Calculated properties

orthorhombic PtS2SnTe2 (Imm2), +1% [010] uniaxial strain; r2SCAN meta-GGA; lattice constant a 7.653 Å; lattice constant b 7.921 Å; lattice constant c 10.61 Å; density 6.536 g/cm³; mean distance to the nearest neighbour 2.560 Å; shortest distance from Sn to its first shell of neighbours 2.596 Å